Simulation summary

Q: What does r²SCAN with HSE06's shift give for amorphous S-Sb-Te-Ge (29 at.% Sb, 22 at.% Te and 18 at.% Ge, balance S) (remark: a learned potential made the glass; this method failed a lab check: Tauc gap, between like materials)?
A: The calculated Tauc-plot optical bandgap is 0.821 eV.

Q: What does DFT (r2SCAN) give for the (010) monoclinic SrCaSiO<sub>4</sub> surface [P2<sub>1</sub>/m, monoclinic] (outermost layer O, subsurface SrCaSiO<sub>2</sub>)?
A: The surface formation energy is 0.75 J m-2.

Task: estimate the hybrid DFT (HSE06) result for trigonal Rb<sub>2</sub>OsF<sub>6</sub> [P-3m1, trigonal].
Answer: maximum spin magnetic moment on a single atom 1.687 μB

Task: estimate the HSE06 + spin-orbit coupling result for orthorhombic Cu<sub>2</sub>GeS<sub>3</sub> [Imm2, orthorhombic].
Answer: intrinsic Seebeck coefficient at 600 K with DOS scattering -400 μV/K and intrinsic Seebeck coefficient at 900 K with DOS scattering -266 μV/K

Q: What does DFT (r2SCAN) give for La on Hf's site next to Y on Hf's site in HfSiO4 [I41/amd]?
A: The binding energy for La<sub>Hf</sub><sup>•</sup> + Y<sub>Hf</sub>′ → (La<sub>Hf</sub>–Y<sub>Hf</sub>)<sup>×</sup> (energy cost of separating the pair) is 0.27 eV, the binding energy for La<sub>Hf</sub><sup>×</sup> + Y<sub>Hf</sub>′ → (La<sub>Hf</sub>–Y<sub>Hf</sub>)′ (energy cost of separating the pair) is 0.06 eV and the binding energy for La<sub>Hf</sub>′ + Y<sub>Hf</sub>′ → (La<sub>Hf</sub>–Y<sub>Hf</sub>)′′ (energy cost of separating the pair) is -0.31 eV.

Q: What does DFT (r2SCAN) give for cubic Cu<sub>2</sub>ZrIn [Fm-3m, cubic]?
A: The shear modulus G is 56.2 GPa, the modulus of elasticity is 147 GPa, the Poisson's ratio σ is 0.31, the crystallographic density D<sub>x</sub> is 8.49 g cm⁻³, the bulk modulus B is 130 GPa and the A<sub>U</sub> is 0.86.

Task: estimate the DFT (r2SCAN) result for rhombohedral Mg<sub>4</sub>Ag<sub>3</sub> [R-3, rhombohedral].
Answer: interband imaginary permittivity ε″ at 0.5 eV 34, interband imaginary permittivity ε″ at 0.75 eV 17, interband imaginary permittivity ε″ at 1 eV 10, interband imaginary permittivity ε″ at 1.25 eV 12, interband imaginary permittivity ε″ at 1.5 eV 16 and interband imaginary permittivity ε″ at 2 eV 26

Task: estimate the DFT (r2SCAN) result for orthorhombic Y<sub>4</sub>Ni<sub>3</sub>Zn [Pmm2, orthorhombic].
Answer: DOS at the Fermi level 0.68 per eV per atom

Task: estimate the r²SCAN+rVV10 result for tetragonal Rb<sub>4</sub>TeS [P4/mmm, tetragonal].
Answer: CBM effective mass 0.35 m0

Q: What does DFT (r2SCAN) give for TiAgZn4 [P6/mmm]?
A: The elastic constant C<sub>11</sub> is 206 GPa, the elastic constant C<sub>12</sub> is 78.5 GPa, the elastic constant C<sub>13</sub> is 50.3 GPa, the elastic constant C<sub>33</sub> is 163 GPa and the elastic constant C<sub>44</sub> is 31.9 GPa.

Q: What does HSE06 + spin-orbit coupling give for negative charge carriers (e⁻) in monoclinic C<sub>8</sub>H<sub>4</sub>O<sub>4</sub>Sn [C2, monoclinic]?
A: The thermopower at 900 K for a doping level of 1e+18 cm⁻³ is -738 μV/K, the thermopower at 900 K for a doping level of 1e+19 cm⁻³ is -539 μV/K, the thermopower at 900 K for a doping level of 1e+20 cm⁻³ is -341 μV/K and the thermopower at 900 K for a doping level of 1e+21 cm⁻³ is -143 μV/K.

Task: estimate the DFT-PBEsol result for Hg2SSeSnTe [P2_1] (at 1 GPa).
Answer: softest optical mode frequency at q = 0 (negative if unstable) 16.43 1/cm

Q: What does r²SCAN shifted to the HSE06 gap + spin-orbit coupling give for rhombohedral Li<sub>6</sub>BiP [R-3m, rhombohedral]?
A: The refractive index n (λ → ∞) is 2.94, the electronic dielectric constant is 8.66, the refractive index n (λ = 589 nm) is 3.44, the long-wavelength Δn is 0.010, the birefringence (λ = 589 nm) is 0.010 and the threshold energy for direct absorption of 1 per micrometer is 2.12 eV.

Task: estimate the DFT (r2SCAN) result for hexagonal PdAg<sub>6</sub>Au [P-6m2, hexagonal].
Answer: average atomic basin volume of palladium from Bader analysis 17.6 Å³, average atomic basin volume of silver from Bader analysis 16.5 Å³ and average atomic basin volume of gold from Bader analysis 19.5 Å³

Q: What does DFT (r2SCAN) give for cubic Zr<sub>4</sub>Ir<sub>7</sub>Sn<sub>6</sub> [Im-3m, cubic]?
A: The shortest Ir–Sn distance is 2.67 Å and the shortest Zr–Ir distance is 3.03 Å.

Task: estimate the DFT-PBEsol result for orthorhombic CoMoIrRh [Pmmm, orthorhombic] (remark: without LO-TO splitting).
Answer: maximum zone-center phonon frequency (no LO-TO splitting) 209 1/cm

Task: estimate the HSE06+BSE result for scheelite CaWO<sub>4</sub> (+1.5% uniaxial strain along [001]).
Answer: binding energy E<sub>b</sub> of the lowest-energy direct exciton 1.529 eV, optical gap (lowest bright exciton) 4.648 eV and BSE refractive index at 589 nm 2.012
In the lab, unstrained CaWO4 (I41/a) shows a refractive index of 1.92 (at 430 nm).

Task: estimate the DFT (r2SCAN) result for CuSe [P63mc].
Answer: real part of the dielectric function at 633 nm -6.0 and optical dielectric constant (imaginary part, 633 nm) 1.5

Task: estimate the hybrid DFT (HSE06) result for cubic InAl<sub>3</sub>As<sub>4</sub> [P-43m, cubic].
Answer: calculated band gap 2.18 eV

Q: What does hybrid DFT (HSE06) give for GaSb [R-3m]?
A: The calculated max. energy gap near E<sub>F</sub> is 0.557 eV and the calculated energy of the lowest unoccupied state relative to the highest occupied state is 0.557 eV.
In the lab, GaSb (zincblende, F-43m) shows a band gap of 0.75 eV (300 K).

Task: estimate the BEEF-vdW result for Hf3Zr3C [P1].
Answer: volume per atom 20.7 A^3/atom

Q: What does PET-OMat-S (machine-learned potential) give for tetragonal LuMo<sub>5</sub> [P4/mmm, tetragonal] (on the lattice of LaMo5) (remark: without LO-TO splitting)?
A: The maximum zone-center phonon frequency (no LO-TO splitting) is 211 1/cm.

Task: estimate the r²SCAN+rVV10 and r²SCAN result for ZnInAlSe4 [I-4].
Answer: largest thickness-shear coupling k² 1.1 %, largest thin-film piezoelectric coefficient e<sub>31</sub>,f 0.19 C/m² and maximum thin-film energy harvesting figure of merit 0.42 GPa

Task: estimate the DFT (r2SCAN) result for beta-Cu<sub>2</sub>P<sub>2</sub>O<sub>7</sub>.
Answer: elastic constant C<sub>44</sub> 88.4 GPa, elastic constant C<sub>55</sub> 73.0 GPa, elastic constant C<sub>66</sub> 25.3 GPa, elastic constant C<sub>15</sub> 22.1 GPa, elastic constant C<sub>25</sub> 41.8 GPa and elastic constant C<sub>35</sub> 72.0 GPa

Task: estimate the r²SCAN+U ΔSCF, scaled to measurement result for tetragonal Ca<sub>2</sub>AlO<sub>3</sub>Cl [P4/nmm, tetragonal].
Answer: estimated lowest Eu²⁺ 4f→5d absorption energy 2.55 eV

Task: estimate the hybrid DFT (HSE06) result for Cs2Pm2ZrS6 [C2/m] (remark: 4f levels left out).
Answer: calculated minimum vertical gap between the valence and conduction bands 3.01 eV

Q: What does DFT (r2SCAN) give for tetragonal NaLi<sub>2</sub>NpS<sub>4</sub> [I-4m2, tetragonal]?
A: The net spin moment is 0.00 μB per atom.

Q: What does r²SCAN + spin-orbit coupling give for negative charge carriers (e⁻) in rhombohedral Pb<sub>2</sub>ZrTiO<sub>6</sub> [R3m, rhombohedral]?
A: The thermopower at 900 K for a doping level of 1e+18 cm⁻³ is -816 μV/K, the thermopower at 900 K for a doping level of 1e+19 cm⁻³ is -618 μV/K, the thermopower at 900 K for a doping level of 1e+20 cm⁻³ is -420 μV/K and the thermopower at 900 K for a doping level of 1e+21 cm⁻³ is -227 μV/K.

Task: estimate the hybrid DFT (HSE06) result for cubic LiNi<sub>2</sub>Si [Fm-3m, cubic].
Answer: calculated band gap 0.00 eV

Q: What does r²SCAN + spin-orbit coupling give for valence-band holes in tetragonal TlS [I4/mcm, tetragonal] (remark: The undoped crystal's own electrons and holes change the coefficient by 10 μV/K or more up to 10¹⁸ per cm³ at 600 K and up to 10¹⁹ at 900 K, and the second set's often at heavier doping and lower temperature too. Those values, of which some even have their sign reversed, hang on the gap, and on giving electrons and holes the same relaxation time. r2SCAN usually makes a gap too narrow. HSE06 gives these bands a gap of 1.04 eV)?
A: The thermopower at 900 K for a doping level of 1e+18 cm⁻³ is -17 μV/K, the thermopower at 900 K for a doping level of 1e+19 cm⁻³ is 315 μV/K, the thermopower at 900 K for a doping level of 1e+20 cm⁻³ is 179 μV/K and the thermopower at 900 K for a doping level of 1e+21 cm⁻³ is 55 μV/K.

Q: What does r²SCAN with HSE06 band edges give for AlGaN<sub>2</sub> (0001) contacted by Al (remark: this method failed its lab check)?
A: The n-type barrier height is 0.95 eV and the p-type barrier height is 3.23 eV.

Q: What does r²SCAN+rVV10 give for Cs3Lu2Cl9 [R-3c]?
A: The electric field gradient V<sub>zz</sub> at Cs is -1.75 ×10²¹ V/m², the (V<sub>xx</sub> − V<sub>yy</sub>)/V<sub>zz</sub> at the Cs site is 0.49, the unsigned quadrupole coupling constant (QCC) of Cs is 0.145 MHz, the highest Cs NQR frequency is 0.030 MHz, the electric field gradient V<sub>zz</sub> at Lu is 6.39 ×10²¹ V/m² and the (V<sub>xx</sub> − V<sub>yy</sub>)/V<sub>zz</sub> at the Lu site is 0.00.